DFT results

RbPbIO₆ (P6₃22, No. 182) by r2SCAN shifted to the HSE06 gap -> n_o(589 nm) 1.90, n_c(589 nm) 1.78
R-3m KLaTe2(10-14) on F-43m InSb(110) by r2SCAN+rVV10 with HSE06 band edges -> valence-band offset (KLaTe₂ minus InSb) -0.972 eV, conduction-band offset (KLaTe₂ minus InSb) 0.899 eV
CsKSiTeS2 (C2/m) by r2SCAN+rVV10 -> nearest-neighbour bond length d(Si–S) 2.07 Å, nearest-neighbour bond length d(Si–Te) 2.46 Å, nearest-neighbour bond length d(K–S) 3.22 Å, nearest-neighbour bond length d(Cs–S) 3.52 Å
Ti₂PdAl₃ (P6₃/mmc, No. 194) by r²SCAN (remark: metallic, and in good metals electrons carry most of the heat) -> Pugh ratio (K/G) 1.50, longitudinal wave speed c_L 7.09 km s⁻¹, transverse sound velocity 4.21 km s⁻¹, mean acoustic wave velocity 4.67 km s⁻¹, Θ_D 554 K, minimum lattice contribution to the thermal conductivity 1.4 W/m·K
RhCoAl (Fmmm, No. 69) by PBEsol -> magnetization M 0.6 μB per atom
BaMg2O3 (Immm), -0.8% biaxial strain in the (100) plane by HSE06 -> theoretical VBM–CBM gap 4.8 eV
lithium niobite (LiNbO₂), interstitial hydrogen atom (Hᵢ) by DD-RSH-CAM -> donor level (+1/0) above E_v 1.82 eV, donor ionization energy (+1/0) 0.76 eV, acceptor ionization energy (0/-1) 2.03 eV, acceptor level (0/-1) below E_c 0.55 eV
MgHgTe2 (I-42d), F on Te's site, in the growth that favours it most by r2SCAN+rVV10 with HSE06 band edges -> energy of formation for net charge +1 with the electron chemical potential at the VBM 0.48 eV, energy of formation for net charge -1 with the electron chemical potential at the VBM 2.67 eV, energy of formation for net charge -2 with the electron chemical potential at the VBM 4.51 eV, energy of formation for net charge -3 with the electron chemical potential at the VBM 5.86 eV
Nb₈W (I4/mmm, No. 139) by r²SCAN -> mean atoms-in-molecules (AIM) charge on Nb 0.11 e, mean atoms-in-molecules (AIM) charge on W -0.90 e
Ba₂La₂O₂Se₂S (C2/m, No. 12) by PBEsol -> shear modulus (VRH average) 24.17 GPa, VRH-averaged elastic modulus E 62.12 GPa, max. Γ phonon freq. (computed cell) 520.2 cm⁻¹, alloy formation enthalpy from the C2/m parent compounds Ba₂La₂O₂S₃ and Ba₂La₂O₂Se₃ -14.43 meV per atom, Poisson's ratio (Hill) 0.285, aggregate compressional wave velocity V_P 3.831 km s⁻¹
gallium(III) antimonide, vacancy–hydrogen defect pair (V_Sb–Hᵢ) by HSE06 (remark: v_Sb–H_i can rearrange into a lower defect) -> transition level (+2/0) above E_v 0.24 eV, transition level (+2/0) below E_c 0.52 eV
Cu2GaAlO2Se2 (C2) by HSE06 (remark: doubtful) -> theoretical VBM–CBM gap 0.9 eV